DFT results

Formula & Space group & Method & Result \\
\hline
ScMg2 & No. 141 & r2SCAN meta-GGA & volume of the conventional unit cell (24 atoms) 557.3 Å³ \\
Sn2SeS3 & No. 31 & r²SCAN+rVV10 & volume of the conventional unit cell 288.1 Å³; number of formula units Z 2 \\
Rb2In2As2O7 & No. 164 & r2SCAN meta-GGA & volume of the conventional unit cell (Z = 1) 277.7 Å³; volume per atom 21.36 Å³ \\
Al2GaP2As & No. 156 & PBE+D3(BJ) & volume of the conventional unit cell 127.0 Å³; number of formula units Z 1 \\
HfPd5Al & No. 123 & r2SCAN meta-GGA & volume of the conventional unit cell (7 atoms) 111.3 Å³ \\
La2ScSi2 & No. 71 & r2SCAN meta-GGA & volume of the conventional unit cell (Z = 2) 257.8 Å³ \\
MgYAu2Ga2 & No. 164 & rev-vdW-DF2 & volume of the conventional unit cell 115.0 Å³; number of formula units Z 1 \\
In2PAs & No. 8 & DFT (PBE) & volume of the conventional unit cell 224.2 Å³; number of formula units Z 2; volume per atom 28.02 Å³ \\